1. Fr₂AuI₅ (I4mm, #107): r2SCAN+rVV10 average QTAIM charge of Fr 0.83 e, average QTAIM charge of Au 0.11 e, average QTAIM charge of I -0.35 e
2. Sr₃Pd₄Sn₇ (C2/m, #12): r²SCAN theoretical band-gap energy 0.00 eV
3. SrB₂S₄ (P2₁/c, #14), S_B, Wyckoff 4e, x = 0.27, y = 0.73, z = 0.82: HSE06 (remark: further charges may be stable) (3+/2+) charge transition level above the VBM 0.33 eV, (3+/2+) charge transition level below the CBM 3.49 eV, (2+/+) charge transition level above the VBM 0.66 eV, (2+/+) charge transition level below the CBM 3.16 eV, (+/0) charge transition level above the VBM 0.85 eV, (+/0) charge transition level below the CBM 2.98 eV
4. Zr₂InC MAX phase, (101̄0) face: r2SCAN+rVV10 E_vac − EF 3.79 eV
5. FeCoB₂ (Amm2, #38), +1% biaxial strain parallel to (100): PET-OMat-S (machine-learned potential) mean atomic volume 7.9 A^3/atom
6. CaB₂S₄ (Cccm, #66): r²SCAN ΔHf -1.06 eV atom⁻¹
7. MgNi2Ga5 (Immm): r²SCAN bare intraband plasma frequency ħω_p 5.54 eV, minimum unscreened plasma energy over polarizations 5.19 eV, lowest volume plasmon energy Ep 14.71 eV, −ε1/ε2 at 633 nm 0.25, solar absorptance αs (opaque) 34 %, T_vis of a 10 nm film 21 %
8. CaIr₄In₂Ge₄ (I4̄2m, #121): r²SCAN band gap pressure coefficient 3.2 meV/GPa, theoretical dE_g/d ln V -0.48 eV, theoretical dE_g^dir/d ln V -0.69 eV, modulus of hydrostatic compression 148 GPa
9. CaCuN (P4₂/mmc, #131), Mg_Cu, in the growth environment that most promotes this defect: r2SCAN with HSE06 band edges (remark: further charges may be stable) defect formation enthalpy with the Fermi energy at midgap 0.70 eV
10. La₂RhAl₄Si₂ (I4/mmm, #139): r²SCAN (remark: the magnetic order is undecided) highest magnetic moment on any atom 0.12 μB, magnetization 0.05 T, absolute DOS spin polarization at EF 8 %
11. C₂₈H₃₂N₂Si₂ (P1̄, #2): r2SCAN+SOC valence-band spin splitting Δv 0.00 meV, spin-splitting coefficient αVB 0.00 eV Å, magnitude of the conduction-band spin splitting 0.00 meV, spin-splitting coefficient α for conduction electrons 0.00 eV Å
12. Al₇N₄Sb₃ (R3m, #160): LDA (remark: doubtful) D(E) averaged from about 0.4 eV below to about 0.4 eV above EF 0.199 states/eV per atom
13. BaHf0.5Ti0.5O3/PbZrO3 on BaSnO3(001): a dielectric-dependent hybrid+SOC ΔEv (BaHf₀.₅Ti₀.₅O₃ relative to PbZrO₃) -0.805 eV, theoretical band gap Eg of BaHf₀.₅Ti₀.₅O₃ 4.133 eV, theoretical band gap Eg of PbZrO₃ 3.521 eV
14. c-boron nitride, +3.6% [001] uniaxial strain, lateral dimensions fixed: r²SCAN min. optical phonon freq. at Γ (imag. as negative) 978.2 cm^-1
15. TbN (Fm-3m), (311) surface, ending in half a plane of Tb over N, from the bulk band edges: r²SCAN (remark: 4f levels left out) E_vac − E_VBM 2.45 eV
16. Mg₂Ag₉Sn (P4/mmm, #123): r²SCAN density of states at the Fermi energy 0.24 per eV per atom
17. PbZrO₃(001)/monoclinic Al₂O₃(100) junction: r2SCAN+rVV10 with HSE06 band edges ΔEv (PbZrO₃ relative to Al₂O₃) 0.67 eV, ΔEc (PbZrO₃ relative to Al₂O₃) -2.44 eV
18. dithulium trisulfide (Pnma, #62): r²SCAN bulk modulus K 89 GPa
19. Sr(BH4)2 (Pbcn): r²SCAN rigidity modulus 7.5 GPa, modulus of elasticity in tension 20.3 GPa, transverse contraction ratio 0.36, density ρ 1.75 g/cm3, modulus of hydrostatic compression 23.5 GPa, universal elastic anisotropy (AU) 0.62
20. Fe₂Co₃Al (Cmmm, #65): r²SCAN wavelength at the reflectance minimum 410 nm, reflectance at the dip 52 %
21. SrO₂(001)/tetragonal PbTiO₃(100) junction: r2SCAN+rVV10 with HSE06 band edges ΔEv (SrO₂ relative to PbTiO₃) -0.38 eV, ΔEc (SrO₂ relative to PbTiO₃) 1.47 eV
22. Sc₄NiRu₂Zn (R3̄m, #166): r²SCAN optical reflectivity R at 450 nm 42 %, optical reflectivity R at 550 nm 43 %, optical reflectivity R at 633 nm 46 %, optical reflectivity R at 650 nm 48 %
23. La₂IrSi₃ (P6/mmm, #191): r²SCAN plasma frequency ωp 2.69 eV, Fermi-surface rms average of vF 4.32 ×10⁵ m/s, λ × ρ0 31.5 ×10⁻¹⁶ Ω m², ωp,min 2.66 eV, largest intraband plasma frequency 2.74 eV, electrical resistivity times electron mean free path (ρ·λ) for transport along the best axis 27.2 ×10⁻¹⁶ Ω m²
24. Ga contact on InAs(110): r2SCAN with HSE06 band edges (remark: this method failed a lab check: a barrier's change between two contacts on one III–V crystal; this method failed a lab check: a barrier's change between two nitrides or other such compounds on Si or Ge) Ec − EF at the interface -0.28 eV, EF − Ev at the interface 0.53 eV